{"formula": "amorphous Al0.35Ti0.35Ta0.3O1.98", "xc": "r2SCAN with HSE06's shift", "remark": "a learned potential made the glass", "calculated optical band gap Eg from the Tauc plot [eV]": 4.201, "RI at 633 nm": 2.113}
{"formula": "amorphous Zr0.39Al0.25Hf0.25Y0.11O1.82", "xc": "r2SCAN with HSE06's shift", "remark": "a learned potential made the glass", "calculated optical band gap Eg from the Tauc plot [eV]": 5.169, "RI at 633 nm": 2.068}
{"formula": "amorphous Al0.59Ti0.31Si0.1O1.71", "xc": "r2SCAN with HSE06's shift", "remark": "a learned potential made the glass", "calculated optical band gap Eg from the Tauc plot [eV]": 4.284, "RI at 633 nm": 1.871}
{"formula": "amorphous Te0.53Sb0.25Ga0.16Se0.06", "xc": "r2SCAN with HSE06's shift", "remark": "a learned potential made the glass; this method failed a lab check: Tauc gap, between like materials", "calculated optical band gap Eg from the Tauc plot [eV]": 0.832}
{"formula": "amorphous Si0.92Na0.08Ox", "xc": "r2SCAN with HSE06's shift", "remark": "a learned potential made the glass", "calculated optical band gap Eg from the Tauc plot [eV]": 7.439, "RI at 633 nm": 1.465}
{"formula": "amorphous Ti43Sr23Mg20Hf14 oxide", "xc": "r2SCAN with HSE06's shift", "remark": "a learned potential made the glass", "calculated optical band gap Eg from the Tauc plot [eV]": 4.628, "RI at 633 nm": 2.010}
{"formula": "amorphous Si0.61B0.28Li0.11O1.7", "xc": "r2SCAN with HSE06's shift", "remark": "a learned potential made the glass", "calculated optical band gap Eg from the Tauc plot [eV]": 7.64, "RI at 633 nm": 1.463}
{"formula": "amorphous Si0.67Zr0.18Al0.15O1.93", "xc": "r2SCAN with HSE06's shift", "remark": "a learned potential made the glass", "calculated optical band gap Eg from the Tauc plot [eV]": 5.815, "RI at 633 nm": 1.595}
{"formula": "amorphous aluminum silicon boron oxynitride (Al0.65Si0.22B0.13O1.492N0.079)", "xc": "r2SCAN with HSE06's shift", "remark": "a learned potential made the glass", "calculated optical band gap Eg from the Tauc plot [eV]": 5.977, "RI at 633 nm": 1.624}
{"formula": "amorphous Al0.59Si0.22B0.19O1.61", "xc": "r2SCAN with HSE06's shift", "remark": "a learned potential made the glass", "calculated optical band gap Eg from the Tauc plot [eV]": 6.246, "RI at 633 nm": 1.608}
{"formula": "amorphous Sb21In20Ge6Se53", "xc": "r2SCAN with HSE06's shift", "remark": "a learned potential made the glass; this method failed a lab check: Tauc gap, between like materials", "calculated optical band gap Eg from the Tauc plot [eV]": 1.029}
{"formula": "amorphous Si0.91P0.09Ox", "xc": "r2SCAN with HSE06's shift", "remark": "a learned potential made the glass", "calculated optical band gap Eg from the Tauc plot [eV]": 7.764, "RI at 633 nm": 1.476}